Calculated properties

Q: What does DFT-PBEsol give for SrMgHg2Al2 (#12)?
A: The volume of the conventional unit cell is 273.8 Å³, the number of formula units Z is 2 and the volume per atom is 22.82 Å³.

Task: estimate the r2SCAN+D3(BJ) result for C2H12In2N2 (#14).
Answer: volume of the conventional unit cell (36 atoms) 384.9 Å³

Q: What does DFT-PBE give for zinc-blende AlAs?
A: The volume of the conventional unit cell (Z = 4) is 188.5 Å³.

Q: What does DFT (r2SCAN) give for ScBr3 (#221)?
A: The volume of the conventional unit cell (Z = 1) is 146.8 Å³.

Q: What does r2SCAN+SOC give for Zr3NbMg2C2 (P-6m2)?
A: The volume of the conventional unit cell (Z = 2) is 292.3 Å³.

Task: estimate the DFT-PBEsol result for FeRhPdAl (#47) (remark: not the ground state).
Answer: volume of the conventional unit cell 53.44 Å³, number of atoms in the cell 4 and volume per atom 13.36 Å³

Task: estimate the rVV10 result for MnTeMoO6 (#18) (remark: not the ground state).
Answer: volume of the conventional unit cell 247.5 Å³ and number of atoms in the cell 18

Task: estimate the DFT (r2SCAN) result for Hf5CoRu4 (#123).
Answer: volume of the conventional unit cell 166.9 Å³ and number of atoms in the cell 10

Q: What does r2SCAN+rVV10+SOC give for C10H14O4Ni (#2)?
A: The volume of the conventional unit cell (Z = 1) is 247.5 Å³.

Q: What does HSEsol give for Ba23HgSb8(BO3)8 (#8)?
A: The volume of the conventional unit cell (128 atoms) is 3087 Å³.

Q: What does SG4 give for ScInPo2 (P-3m1)?
A: The volume of the conventional unit cell (4 atoms) is 125.8 Å³ and the volume per atom is 31.46 Å³.

Q: What does DFT (LDA) give for Sb2Te3 (C2/m)?
A: The volume of the conventional unit cell (Z = 4) is 621.8 Å³.